Simulation summary

crystal	space group	case	theory	intragranular κ_lat along the a axis (grain size 100 nm) [W m-1 K-1]	phonon thermal conductivity in the b direction inside one 100 nm grain [W m-1 K-1]	single-grain lattice thermal conductivity κl (c axis, 100 nm grain) [W m-1 K-1]
InAsO3	R3m	T = 600 K	r²SCAN	2.6	2.6	1.7
PbB2O3F2	P31m	at 300 K	r²SCAN	7.1	7.1	1.8